{"compound": "cubic Na3Ga3Te2O12", "space_group": "No. 230", "method": "DFT (r2SCAN)", "unit cell volume [Å³]": 1894, "number of formula units Z": 8}
{"compound": "orthorhombic AlSb", "space_group": "No. 63", "method": "DFT-PBE", "unit cell volume [Å³]": 570.0, "number of atoms in the cell": 24, "volume per atom [Å³]": 23.75}